Calculated properties

Formula & Symmetry & Theory & Optical dielectric constant ε$_∞$ (PBEsol) \\
\hline
TlCrCl$_3$ & C2/c & PBEsol, on the structure from r2SCAN+U & 4.78 \\